First-principles data

According to DFT-r2SCAN, SrCe2N3 [P63/mmc] has a magnetic moment of 0.0 μB/atom. At the DFT-r2SCAN level, sulvanite-type copper tantalum selenide shows a magnetic moment of 0.0 μB/atom. According to r2SCAN+U, PuMoO6 [P21/c] has a magnetic moment of 0.0 μB/atom. According to DFT-r2SCAN, Cs₂YReN₄ [Pmn2₁, #31] has a magnetic moment of 0.0 μB/atom. At the DFT-r2SCAN level, Li3TaO4 [I-43m] shows a magnetic moment of 0.0 μB/atom. At the DFT-PBEsol level, BaOsF₆ [R3̄m, #166] (10 GPa) shows a magnetic moment of 0.2 μB/atom. According to DFT-HSE06, KGdO₂ [R3̄m, #166] has a magnetic moment of 0.0 μB/atom. At the r2SCAN+rVV10 level, C₁₄H₁₀N₂O₆V [P1̄, #2] shows a magnetic moment of 0.0 μB/atom. According to DFT-r2SCAN, Na₃CuTa₄O₁₂ [R3, #146] has a magnetic moment of 0.0 μB/atom. At the DFT-r2SCAN level, Ti7V2Sn2C6N2 [P-3m1] (remark: the magnetic order is undecided) shows a magnetic moment of 0.1 μB/atom. According to r2SCAN+rVV10, Li2AuGe [F-43m] has a magnetic moment of 0.0 μB/atom. According to DFT (LDA), C₂₆H₁₂Br₄FeO₂S₁₂ [C2/c, #15] (+1% equibiaxial strain in (001)) has a magnetic moment of 0.1 μB/atom. According to DFT-r2SCAN, Ca3Al2O6 [I4/mmm] has a magnetic moment of 0.0 μB/atom. According to r2SCAN+rVV10, V2OS3 [Pm] (remark: the magnetic order is undecided) has a magnetic moment of 0.0 μB/atom. At the r2SCAN+U+rVV10 level, divanadium pentoxide [Pnma, #62] shows a magnetic moment of 0.0 μB/atom. At the r2SCANh level, LaBiTc₂O₁₀ [P1, #1] shows a magnetic moment of 0.0 μB/atom.